First-principles data

When a HgBeTe2(100) slab in I-42d is calculated with r²SCAN+rVV10, the surface energy is 0.51 J m-2.
We ran DFT (r2SCAN) on Ru4Al13 in C2/m (remark: metallic, and in good metals electrons carry most of the heat) and found that its ratio of bulk to shear moduli (K/G) is 1.78, its compressional wave velocity is 7.28 km/s, its S-wave velocity V_S is 4.12 km/s, its average sound velocity is 4.58 km/s, its T_D is 552 K and its glass limit of κ_lat is 1.4 W/(m·K).
We ran r²SCAN+U on CuFe2(PO4)3 in P-1 and found that its magnetic moment is 0.00 Bohr magnetons per atom.
When NaNp2Cl8 in P-1 is calculated with r²SCAN+rVV10, the site-resolved magnetic moment (Np) is 3.23 μB.